Simulation summary

When Mn1 P2 in Pnnm, no. 58 is calculated with DFT (r2SCAN), the log moment slope with log volume is 3.97 and the hydrostatic bulk modulus is 103 GPa.